DFT results

compound, symmetry, theory, remark, heat of formation [eV per atom]
hexagonal perovskite rubidium magnesium hydride, -, DFT (r2SCAN), -, -0.3
FeRh2Al3, P4/mmm, DFT (r2SCAN), -, -0.8
Zr2Cu3Zn4, "Fmmm, orthorhombic", DFT (r2SCAN), -, -0.2
Sr6AsP2I3, "C2/m, monoclinic", r2SCAN+rVV10, -, -1.7
GaTeCl, "Pnnm, orthorhombic", r2SCAN+rVV10, -, -0.9
Ni3Ag2PtCu9, "Cm, monoclinic", hybrid DFT (HSE06), doubtful: it includes the strain energy of another functional's geometry, 0.1
Y4ThAs5, Immm, DFT (r2SCAN), -, -1.8
ZrRuAuZn, "Pmmm, orthorhombic", SevenNet-l3i5 (machine-learned potential), -, -0.4
Y6GaS4, "Cmcm, orthorhombic", DFT (r2SCAN), -, -1.8
CaScSn, Pnma, DFT (r2SCAN), -, -0.7
Fe3Ni2Al5, "R-3m, rhombohedral", DFT (r2SCAN), -, -0.4
CrTiO4(SO4), "P3, trigonal", r2SCAN+U, -, -2.0
GeTiSe3, "R-3, rhombohedral", r2SCAN+rVV10, -, -0.8
LaYSiN2O2, "P3m1, trigonal", hybrid DFT (HSE06), -, -2.0
Ag2InSbO6, "Pc, monoclinic", r2SCAN+rVV10, -, -1.1
SrMnSi, "P4/nmm, tetragonal", DFT (r2SCAN), doubtful: it includes the strain energy of another functional's geometry, -0.3